DFT results

Sr₈P₅F [P1]
functional: r2SCAN+rVV10
net magnetic moment μ: 0.00 μB/atom

YRhSi [P21/c]
functional: DFT-r2SCAN
yttrium 4d occupation number per atom: 2.0
centroid of the occupied Y 4d PDOS (E_F = 0): -2.70 eV
rhodium 4d occupation number per atom: 8.4
centroid of the occupied Rh 4d PDOS (E_F = 0): -3.03 eV
silicon 3p occupation number per atom: 2.9
centroid of the occupied Si 3p PDOS (E_F = 0): -3.46 eV

Cd2Sn2Sb3As [C2]
functional: Boltzmann equation in r2SCAN+rVV10
fraction of the phonon thermal conductivity carried by interband tunneling at room temperature (r2SCAN BTE): 1.71 %
mode-averaged phonon linewidth normalized by frequency at room temperature in r2SCAN with van der Waals corrections: 2.0 %

CaCu2Ga [P63/mmc]
functional: DFT-r2SCAN
V/N: 18.8 Å^3/atom